First-principles data

formula	space group	method	result
tetragonal Ti4LaBa2NaO12	P4/mmm, no. 123	PBE	volume of the unit cell 248.7 Å³; number of atoms in the cell 20
monoclinic RuAsTe	P2_1, no. 4	PBEsol	volume of the unit cell (12 atoms) 233.7 Å³
Y3ScAg2	P4/mmm	r2SCAN+D3(BJ)-ATM	volume of the unit cell (Z = 1) 151.3 Å³
TiPO3F3	P-1	r2SCAN+rVV10	volume of the unit cell (Z = 4) 413.4 Å³
Ag2Rh5	I4/mmm	PBEsol	volume of the unit cell (14 atoms) 201.1 Å³; volume per atom 14.36 Å³
Li3NbS4	I-42m	HSE06	volume of the unit cell 347.5 Å³; number of atoms in the cell 16; volume per atom 21.72 Å³
orthorhombic Ni3Ir3Hf2	Pmmm, no. 47	r²SCAN	volume of the unit cell 112.7 Å³; number of atoms in the cell 8
tetragonal NaZnSb (sodium zinc antimonide)	P4/nmm, no. 129	optB86b-vdW	volume of the unit cell 145.8 Å³; number of atoms in the cell 6; volume per atom 24.31 Å³
monoclinic Pb3Si3N8	Pm, no. 6	MACE-MPA-0+D3(BJ) (machine-learned potential)	volume of the unit cell (Z = 1) 192.5 Å³; volume per atom 13.75 Å³
monoclinic Ba6K2Ge4Te5	C2, no. 5	r2SCAN+rVV10	volume of the unit cell 1296 Å³; number of atoms in the cell 34; volume per atom 38.12 Å³
orthorhombic VMnPbO5	Pbam, no. 55	r²SCAN	volume of the unit cell (32 atoms) 398.1 Å³
orthorhombic LaRhO3 (lanthanum rhodate)	Pnma, no. 62	r2SCANh	volume of the unit cell (20 atoms) 248.4 Å³; volume per atom 12.42 Å³